Simulation summary

## orthorhombic Ag-In-Sn compound Ag2InSn in Amm2
SevenNet-l3i5 (machine-learned potential) results
cell volume: 178.9 Å³
number of atoms in the cell: 8
volume per atom: 22.36 Å³

## tetragonal rubidium sodium cadmium selenide (RbNaCdSe2) in I-4m2
PBEsol results
cell volume V: 284.0 Å³
number of atoms in the cell: 10

## cubic cesium silver lanthanum chloride (Cs2AgLaCl6) in Fm-3m
PBE results
unit cell volume (Z = 4): 1364 Å³

## TaLi2 in Cmmm
PBEsol results
cell volume: 212.4 Å³
number of formula units Z: 4

## monoclinic HgCu2SiSeTe3 in Cm
SevenNet-l3i5 (machine-learned potential) results
volume of the conventional unit cell: 438.3 Å³
number of atoms in the cell: 16

## orthorhombic yttrium ruthenium boride (YRu2B2) in Fddd
r²SCAN results
conventional cell volume (Z = 8): 570.4 Å³

## orthorhombic Pu2B3C2 in Cmmm
r²SCAN results
conventional cell volume: 172.5 Å³
number of formula units Z: 2

## trigonal HfZrS2Se2 in P-3m1
vdW-DF results
unit cell volume: 158.2 Å³
number of formula units Z: 1

## monoclinic cesium uranium chloride (CsUCl5) in C2/c
r2SCAN+U results
cell volume (Z = 4): 980.0 Å³

## cubic potassium molybdenum aluminum fluoride (KMoAl2F6) in Fm-3m
MACE-MPA-0 (machine-learned potential) results
volume of the unit cell: 804.2 Å³
number of atoms in the cell: 40

## rhombohedral Mn-Co compound MnCo6 in R-3
r²SCAN results
unit cell volume (hexagonal axes): 236.2 Å³
number of atoms in the cell: 21

## cubic Zr-Cu-Al-Ga compound Zr4Cu4AlGa3 in P-43m
MACE-MPA-0 (machine-learned potential) results
unit cell volume: 218.4 Å³
number of formula units Z: 1

## L10 PtNi in P4/mmm
PBEsol results
conventional cell volume (Z = 1): 25.66 Å³

## tetragonal La-Cu-Au compound La10CuAu in I4/mmm
HSE06 results
unit cell volume: 827.4 Å³
number of atoms in the cell: 24
volume per atom: 34.47 Å³

## monoclinic niobium tungsten selenide (NbWSe4) in Cm
r2SCAN+D3(BJ) results
cell volume V (12 atoms): 253.6 Å³

## orthorhombic Cr2S3 (chromium(III) sulfide) in Fddd
r²SCAN results
cell volume V: 1418 Å³
number of formula units Z: 16